First-principles data

## orthorhombic Sc5Ru6Si in Immm
r2SCAN results
product of resistivity and electron mean free path along the least favourable axis: 24.7 ×10⁻¹⁶ Ω m²

## MgGaAlTe3Se in P1, electrons
r²SCAN + SOC results
Seebeck coefficient α for a doping density of 1e+18/cm³ at 300 K: -378 uV/K
Seebeck coefficient α for a doping density of 1e+19/cm³ at 300 K: -191 uV/K
Seebeck coefficient α for a doping density of 1e+20/cm³ at 300 K: -75 uV/K
Seebeck coefficient α for a doping density of 1e+21/cm³ at 300 K: -35 uV/K

## orthorhombic Ti2CuSi4 in Cmcm
r2SCAN results
mean atomic volume: 13.8 Å³/atom

## K3NaH4 in Cmmm
r2SCAN results
Na-site V_zz: 0.27 ×10²¹ V/m²
η of the EFG at Na: 0.29
Na NQCC (absolute value): 0.673 MHz
highest Na NQR frequency: 0.341 MHz

## AlGaN2(100) [wurtzite (11-20)] with a ZrSi2(010) overlayer
r²SCAN+rVV10 results
remark: this method failed a lab check: work of separation
work of interfacial separation: 3.16 J/m2

## tetragonal PtMn in P4/mmm, +1.6% strain along [001], no Poisson relaxation
r2SCAN results
E(ε) − E(0): 2.920 meV atom⁻¹
σ (uniaxial, tension positive): 3.916 GPa

## delafossite YCuO2 in R-3m, holes
r²SCAN + SOC results
Seebeck coefficient α for a doping density of 1e+18/cm³ at 600 K: 862 uV/K
Seebeck coefficient α for a doping density of 1e+19/cm³ at 600 K: 664 uV/K
Seebeck coefficient α for a doping density of 1e+20/cm³ at 600 K: 465 uV/K
Seebeck coefficient α for a doping density of 1e+21/cm³ at 600 K: 266 uV/K

## cubic LiAg2CeF6 in Fm-3m
r²SCAN, with the LDA for the positron results
defect-free positron lifetime τ_bulk: 161 ps

## Pt3Sn2Ge2 in C2/m
r2SCAN results
single-crystal elastic constant C44: 34.7 GPa
single-crystal elastic constant C55: 49.0 GPa
single-crystal elastic constant C66: 47.8 GPa
single-crystal elastic constant C15: -3.4 GPa
single-crystal elastic constant C25: -2.4 GPa
single-crystal elastic constant C35: 7.5 GPa

## Ca2IrPt3Al4 in P-4m2
r2SCAN results
DOS at E_F with SOC: 0.35 per eV per atom
cohesive energy including spin-orbit coupling: 5.08 eV/atom

## rhombohedral BeCuP in R-3m
PBEsol results
elastic constant C13: 82.02 GPa
elastic constant C33: 198.6 GPa
elastic constant C44: 65.38 GPa
Poisson's ratio (Hill): 0.303
longitudinal wave speed c_L in a polycrystal: 6.628 km/s
transverse acoustic velocity v_T in polycrystalline form: 3.526 km/s

## Yb8Ge3Sb5 in I4/mmm
r²SCAN+rVV10 results
magnetic moment per atom: 0.05 Bohr magnetons per atom

## triclinic AgP15 in P-1
r²SCAN+rVV10 results
Ag-site V_zz: -7.43 ×10²¹ V/m²
η of the EFG at Ag: 0.56

## C7H5BrSe2 in P21
DD-r²SCANH results
calculated minimum direct band gap: 2.576 eV

## monoclinic Pb2Pt3O8 in C2/m
r²SCAN+rVV10 results
E_hull: 59 meV atom⁻¹
E_coh: 4.51 eV/atom
mass density: 9.97 g/cm³
heat of formation with spin-orbit effects included: -0.841 eV/atom

## monoclinic Ba3AgO in C2/m
r²SCAN+rVV10 results
absorption cross section per particle volume (C_abs/V) for a small sphere immersed in water, 400 to 700 nm: 40 μm²/μm³
absorption cross section per particle volume (C_abs/V) for a small sphere immersed in water, 700 to 1350 nm: 13 μm²/μm³